First-principles data

crystal, symmetry, case, theory, result
KTlBeBr4, "P21/m, #11", -, r²SCAN+rVV10, occupied Br 4p band centre relative to the VBM -1.32 eV
SrAu2P4, Fddd, at 300 K, DFT (r2SCAN), cutoff frequency for 50% of the phonon heat transport 76 1/cm; cutoff frequency for 90% of the phonon heat transport 227 1/cm
Y2W2O7, "C2/m, #12", -, r²SCAN+U, Y 4d orbital occupancy per atom 1.1; occupied Y 4d band centre relative to the VBM -5.01 eV; W 5d orbital occupancy per atom 3.6; occupied W 5d band centre relative to the VBM -4.04 eV; O 2p orbital occupancy per atom 5.0; occupied O 2p band centre relative to the VBM -4.62 eV
MnIrZnGa, "F-43m, #216", -, DFT (r2SCAN), CIE L* 73; color coordinate a* -2; yellowness (b*) 7; chroma C* 7